formula & space group & case & theory & remark & result \\
\hline
tetragonal Pd$_5$CrSb & P4/mmm & - & r2SCAN & - & shortest Pd–Sb bond length 2.64 Å; shortest Cr–Pd bond length 2.78 Å; closest Pd–Pd contact distance 2.78 Å \\
BiGaO3 & C2/c & - & r2SCAN & - & density 9.03 g/cm3; E$_{hull}$ (compound itself excluded from the hull) 62 meV atom⁻¹; cohesive energy 4.37 eV per atom \\
CuAlTe2 & I-42d & Mg on Cu's site & r2SCAN+rVV10 with HSE06 band edges & - & (−1/+1) CTL above the VBM 1.85 eV; (−1/+1) CTL below the CBM 0.41 eV \\
tetragonal HgAuPd$_2$ & P4/mmm & - & r2SCAN & - & atomic volume 16.8 Å³ per atom \\
orthorhombic PtRhFe$_2$ & Pmmm & - & r2SCAN & - & ħω_p 4.26 eV; root-mean-square Fermi velocity 4.16 ×10⁵ m/s; λ × ρ$_0$ 12.1 ×10⁻¹⁶ Ω m²; minimum plasma frequency 3.17 eV; largest principal plasma frequency 5.82 eV; best-axis ρλ 6.71 ×10⁻¹⁶ Ω m² \\
triclinic C$_{16}$H$_{30}$N$_4$O$_2$S$_2$ & P$\bar{1}$ & - & r2SCAN+rVV10 & - & formation energy relative to the convex hull 122 meV atom⁻¹; cohesive energy 4.37 eV per atom; density 1.36 g/cm3 \\
In2Te3 & I41md & - & r2SCAN+rVV10 and r2SCAN & - & peak electromechanical coupling k² of the shear thickness mode 1.2 %; maximum e$_{31}$,f of a clamped film 0.12 C/m²; maximum thin-film energy harvesting figure of merit 0.21 GPa \\
hexagonal LiCl & P6$_3$mc & - & r2SCAN & - & maximum longitudinal piezoelectric stress coefficient 0.38 C/m²; maximum longitudinal piezoelectric strain coefficient 18.3 pC/N; maximum piezoelectric strain constant in shear 24.0 pC/N; hydrostatic piezoelectric strain coefficient (magnitude) 0.8 pC/N; effective g$_{33}$ along the optimum direction 356 mV m/N; highest thickness coupling coefficient k_t² 8.3 % \\
Zr4AlGa & I422 & - & PET-OMAD-S (machine-learned potential) & - & second-order elastic constant C$_{44}$ 60.09 GPa; Hill-averaged Poisson ratio 0.309; isotropic aggregate V$_P$ 4.783 km/s; polycrystalline shear wave velocity 2.516 km/s; Debye temperature from elastic constants 308.8 K \\
19H-SiC & - & - & r2SCAN & signs depend on the cell's orientation & ionic part of the EO coefficient r$_{51}$ -0.25 pm/V; ionic part of the EO coefficient r$_{13}$ -0.28 pm/V; ionic part of the EO coefficient r$_{22}$ 0.05 pm/V \\
hexagonal Be$_5$Zr & P6/mmm & - & r2SCAN & - & DOS(E$_F$) 0.27 per eV per atom \\
Al5PAsSb3 & Imm2 & at 3 GPa & r2SCAN+D3(BJ) & - & lowest optical phonon frequency at Γ (imaginary shown as negative) 54.67 1/cm \\